Within BEEF-vdW, on RPBE's structures, the (100) surface of Fe5Ga2Al in I4/mmm is found to have a BEEF-vdW-computed energy of adsorption for COOH of -0.93 eV, a BEEF-vdW adsorption energy of COOH relative to that of HCOO of 0.47 eV and a BEEF-vdW-computed energy of adsorption for HCOO of -1.39 eV.